DFT results

compound	space group	observed	theory	remark	E_form [eV atom⁻¹]
tetragonal Ba2ScAgO4	P4/mmm	-	MACE-MPA-0 (machine-learned potential)	-	-2.58
orthorhombic MgAlInS4	P222	-	vdW-DF	-	-1.21
triclinic Cd4AuAl(BF4)4F12	P-1	-	r2SCAN+rVV10	-	-2.65
hexagonal Mg3ZnGa2Al3	P-62m	-	rev-vdW-DF2	-	-0.12
tetragonal Hf2Nb2N3	I4/mmm	-	optPBE-vdW	doubtful: it includes the strain energy of another functional's geometry	-1.44
Zn8SeTe7	P-4m2	-	PBEsol+D3(BJ)	-	-0.34
Ag3Al	Pmmn	-	SevenNet-l3i5 (machine-learned potential)	-	-0.07
rhombohedral Al2NP	R3m	-	HSE06+D3(BJ)	-	-0.77
rock-salt sodium fluoride	-	formation enthalpy = -136.3 kcal/mol (NaCl structure, 298 K)	DFT (r2SCAN)	-	-2.94
HfSH2	R-3m	-	optB88-vdW	-	-0.93
Ca2LaS3	P-3m1	-	BLYP	-	-2.36
rhombohedral LaTi4S8	R-3m	-	DFT (r2SCAN)	-	-1.76